Simulation summary

- Ti₄Fe₃Co (Pmmm, no. 47): r²SCAN bulk modulus 115 GPa
- Ba₃SrGe₂ (Ibam, no. 72): r²SCAN bulk modulus 17.8 GPa
- Ba4Sr3Mg2 (C2/m): r²SCAN bulk modulus 10.7 GPa
- Ni₂Fe₃Ti(PO₄)₆ (R3, no. 146): r2SCAN+U bulk modulus 131 GPa
- V3Zn (Cmmm): r²SCAN bulk modulus 117 GPa
- BaSm₂FeS₅ (I4/mcm, no. 140): r²SCAN (remark: 4f levels left out; 4f moments left out) bulk modulus 69.0 GPa
- W2NiPt8 (C2/m): r²SCAN bulk modulus 264 GPa
- Zr₂CoPdZn (P2₁/m, no. 11): r²SCAN bulk modulus 126 GPa